Calculated properties

Al3Rh4Ti (space group P4/mmm), neutral Al vacancy (V_Al) (site 3 of 3), 32-atom simulation cell, with respect to the elemental phases | PET-OMat-S (machine-learned potential) | defect formation enthalpy ΔH_f: 2.27 eV
NH4V(NH3)O(PO4) (space group P21) | r2SCAN+U+rVV10 | V RMS displacement per axis at 0 K: 0.044 Å | P RMS displacement per axis at 0 K: 0.043 Å | O RMS displacement per axis at 0 K: 0.064 Å | N RMS displacement per axis at 0 K: 0.069 Å | H RMS displacement per axis at 0 K: 0.144 Å
Ni2O7PbSn2 (space group I4/mmm), lattice fixed to that of BaNi2Sn2O7 | r2SCAN meta-GGA | lowest ω_opt(Γ) (< 0 if imaginary): -73.92 1/cm
Sc5Si2Te (space group I4/mcm) | r2SCAN+rVV10 | magnetic moment per atom: 0.39 μ_B/atom
GeHfTe4 (space group Cmc21) | r2SCAN meta-GGA | RMS displacement per Cartesian direction of Ge atoms at 0 K: 4.3 pm | RMS displacement per Cartesian direction of Ge atoms at 300 K: 10.1 pm | RMS displacement per Cartesian direction of Te atoms at 0 K: 3.9 pm | RMS displacement per Cartesian direction of Te atoms at 300 K: 10.6 pm | RMS displacement per Cartesian direction of Hf atoms at 0 K: 3.2 pm | RMS displacement per Cartesian direction of Hf atoms at 300 K: 9.1 pm
CsHg2Li2RbS4 (space group Cmm2) | DFT (PBEsol) | lowest ω_opt(Γ) (< 0 if imaginary): 30.39 1/cm | orientationally averaged electronic relative permittivity ε_r,∞: 4.626 | zero-frequency electronic refractive index (directional average): 2.151
tantalum nitride (110)/ML platinum diselenide junction | r2SCAN+rVV10 with HSE06 band edges (remark: the sheet didn't stay whole; this method failed a lab check: a barrier's change between two contacts, against spectra) | n-type barrier height: 1.386 eV | p-type barrier height: 0.355 eV
Ge–As–Se glass (33 at.% Ge, 23 at.% As and 44 at.% Se) | r2SCAN meta-GGA (remark: a learned potential made the glass) | static dielectric constant: 13.660